AlAsO₄ (space group Cmmm, orthorhombic) was studied in PBEsol, where its ε(0) equals 12.
Holes in CaGaB₃O₇ (space group Cmme, orthorhombic) was studied in r2SCAN with spin–orbit coupling, where its maximum PF/τ at 300 K equals 16 ×10¹⁰ W/(m K² s), its maximum PF/τ at 600 K equals 28 ×10¹⁰ W/(m K² s) and its maximum PF/τ at 900 K equals 33 ×10¹⁰ W/(m K² s).
InAs(110) covered by monoclinic MoTe₂(001) was studied in r2SCAN+rVV10, where its d_min (film–substrate) equals 3.57 Å and its interface dipole Δ equals -0.06 eV.
Within r2SCAN, Zr4AuZn5 (space group C2/m) is found to have a ρλ along the worst axis of 33.5 ×10⁻¹⁶ Ω m².
NbOI₃ (space group C2, monoclinic) was studied in r2SCAN+rVV10 and r2SCAN, where its longitudinal piezoelectric e constant maximised over direction equals 2.61 C/m2, its piezoelectric coefficient d33 maximized over crystal orientation equals 39.2 pC/N, its maximum shear piezoelectric coefficient d equals 37.8 pC/N, its absolute hydrostatic piezoelectric constant dh equals 24.4 pC/N, its effective g33 along the optimum direction equals 197 mV m/N and its maximum thickness-mode electromechanical coupling coefficient k_t² equals 50.1 %.
Within r2SCAN, Ti3NbRh2 (space group P4/mmm) is found to have a reflection dip wavelength λ_dip of 440 nm and a reflectance at the dip of 49 %.
Within r2SCAN+U and HSE06, NaCrF₄ (space group P2₁/c, monoclinic) is found to have an ε(0) of 5.
Within r2SCAN shifted to the HSE06 gap, Cr₄SiSe₈ (space group F-43m, cubic) is found to have a zero-frequency electronic refractive index of 3.33, an ε∞ of 11.1, a n at 589 nm of 3.61, a direct-transition absorption onset at α = 1 × 10⁴ cm⁻¹ of 0.80 eV, a theoretical optical absorption onset relative to Eg of 0.04 eV and a direct-transition absorption onset at α = 10 × 10⁴ cm⁻¹ of 1.56 eV.
Within r2SCAN, LiTi4N5 (space group I4/m) is found to have a shear modulus G of 201 GPa and a Young's modulus E of 480 GPa.
IrO(Se2O5)(SeO3) (space group Cc) was studied in r2SCAN+rVV10, where its magnetic moment per atom equals 0.1 μB per atom.
Within r2SCAN, Mn₂Ga₂Si (space group P-3m1, trigonal) (-3% (0001) biaxial strain, out-of-plane dimension fixed) is found to have an average DOS within approximately ±0.2 eV of the Fermi level of 0.416 states/eV per atom, a spin polarization ratio near the Fermi energy of -19.90 % and a maximum site-projected spin moment of 2.346 μB.
Europium replacing calcium (EuCa) in Ca(SCN)₂ (space group C2/c, monoclinic) (chemical potential limit: equilibrium with host decomposition phases) was studied in r2SCAN with HSE06 band edges, where its formation energy E_f of the defect with charge +1 for a Fermi level at the top of the valence band equals -1.10 eV and its formation energy E_f of the defect with charge 0 for a Fermi level at the top of the valence band equals 0.03 eV.
Within r2SCAN+D3(BJ), an isolated sheet of Mo₂ReS₄Se₂ (space group Cm, monoclinic) (thickness of 2 layers) is found to have a cleavage energy of 0.5 J/m^2.
CoGa on top of AlN(0001) was studied in r2SCAN, where its interface energy equals 1.61 J/m^2.
CrVO4 (space group P21) was studied in r2SCAN+U, where its width of the fully spin-polarized energy window below the VBM equals 0.97 eV and its opposite-spin conduction band edge above the CBM equals 0.19 eV.
Within r2SCAN, Nb₂FeCoIr₂Zn₂ (space group P-4m2, tetragonal) is found to have an absolute value of the nuclear quadrupole coupling constant of zinc of 0.725 MHz and a frequency of the uppermost Zn NQR line of 0.217 MHz.